AgAuGa2Te4 (space group I-4), (101) surface by r2SCAN+rVV10 -> surface energy γ 0.4 J/m2
Hf4O (space group P-3m1), (0001) slab by DFT-PBEsol -> surface energy γ 1.1 J/m2
LuYO3 (space group P63/mmc), (21-30) slab by DFT-r2SCAN -> surface energy γ 1.4 J/m2
Ti2Zn5Ge (space group Pbam), (1 2 0) slab by DFT-r2SCAN -> surface energy γ 1.7 J/m2
Ba3NTe (space group Pm-3m), (2 1 0) slab by DFT-r2SCAN (remark: perhaps lowered by a distortion) -> surface energy γ 0.2 J/m2
Ti5NbTe2 (space group P-4m2), (2 1 2) slab by r2SCAN+rVV10 -> surface energy γ 1.7 J/m2
Bi8In3IrTa3AsO28 (space group P1), (0 1 0) slab by DFT-r2SCAN (remark: may be polar) -> surface energy γ 0.9 J/m2
YPdPtSi2 (space group P4/nmm), (1 0 0) slab, top layer YPdPtSi2, then YPdPtSi2 by DFT-r2SCAN -> surface energy γ 1.5 J/m2
Ir6Pt2B8I (space group C2/m), (0 0 1) slab by DFT-r2SCAN -> surface energy γ 0.0 J/m2
CuBe2GaTe4 (space group I-4), (1 0 0) slab by r2SCAN+rVV10 -> surface energy γ 0.9 J/m2
Cs2AgNbTe4 (space group Fddd), (0 1 2) slab by r2SCAN+rVV10 -> surface energy γ 0.2 J/m2
LaYAuZn (space group P4mm), (1 1 0) slab, 10.2 Å slab by vdW-DF-C09 (remark: doubtful: it includes the strain energy of another functional's geometry) -> surface energy γ 1.4 J/m2
La3Cu (space group Pnma), (1 0 0) slab, 10.5 Å slab by WC (remark: doubtful: it includes the strain energy of another functional's geometry) -> surface energy γ 1.1 J/m2
YMoN2 (space group P63/mmc), (10-12) slab by DFT-r2SCAN -> surface energy γ 0.4 J/m2
Ag4TeO5 (space group P-1), (02-1) surface by DFT-r2SCAN (remark: may be polar) -> surface energy γ 0.6 J/m2
Li2CdGeS4 (space group Pmn21), (110) surface, 10.2 Å film by DFT-r2SCAN -> surface energy γ 0.3 J/m2
Mg4Rh2Ag3 (space group P-3m1), (10-10) slab, 3.8 Å slab by DFT-r2SCAN -> surface energy γ 1.3 J/m2
Hf3SiN (space group Cmcm), (1 1 0) slab, 12.9 Å slab by r2SCAN+SOC (remark: doubtful: it includes the strain energy of another functional's geometry) -> surface energy γ 2.4 J/m2
Ti4Cr2InGe (space group P-4m2), (1 1 1) slab by DFT-r2SCAN -> surface energy γ 1.8 J/m2
nickel niobate (NiNb2O6) (space group Pbcn), (3 1 0) slab by r2SCAN+U -> surface energy γ 1.1 J/m2
ordered KTe0.5Se1.5 (space group P21/c), (1 0 2) slab by r2SCAN+rVV10 -> surface energy γ 0.2 J/m2
Ni3GeO8 (space group R-3m), (10-11) surface, no spin by DFT-r2SCAN (remark: may be polar) -> surface energy γ 2.1 J/m2
cadmium pyroniobate (Cd2Nb2O7) (space group Fd-3m), (1 1 0) slab by DFT-r2SCAN -> surface energy γ 1.2 J/m2
Tl2SnTeSe4 (space group I4/mcm), (1 0 0) slab by r2SCAN+rVV10 -> surface energy γ 0.3 J/m2